Simulation summary

tetragonal FePd$_{2}$Zn [No. 123]
functional: r2SCAN meta-GGA
total magnetic moment: 3.53 μB per formula unit

trigonal Ni$_{9}$N [No. 150]
functional: r2SCAN meta-GGA
remark: the magnetic order is undecided
total magnetic moment: 4.25 μB per formula unit